Simulation summary

| Formula | Space group | Functional | Conventional cell volume (152 atoms) [Å³] |
|---|---|---|---|
| Au1 Br28 C15 Hf30 Sb1 Te1 | Cm | r²SCAN | 3978 |